DFT results

[DFT (r2SCAN)] Ti₂Pt [I4/mcm]: cell volume V (12 atoms) = 205.1 Å³
[r2SCAN+rVV10] Ga2S5 [C2/m]: cell volume V (14 atoms) = 297.8 Å³
[DFT (r2SCAN)] CdMg3Te4 [Pmm2]: volume of the unit cell = 273.1 Å³, number of formula units Z = 1
[DFT (r2SCAN)] ScAl₄P₅ [Cmc2₁]: volume of the conventional unit cell (Z = 4) = 861.6 Å³, volume per atom = 21.54 Å³
[MACE-MPA-0 (machine-learned potential)] chalcopyrite MgSiP₂ [I4̄2d]: cell volume (Z = 4) = 338.5 Å³, volume per atom = 21.15 Å³
[DFT (PBEsol)] MgLaGa [P-62m]: unit cell volume = 222.0 Å³, number of formula units Z = 3
[rVV10] ZrWS₂Te₂ [P3m1]: unit cell volume (Z = 1) = 147.1 Å³
[mBEEF] CdIn₂SiN₄ [I4̄2m]: volume of the conventional unit cell (Z = 2) = 218.7 Å³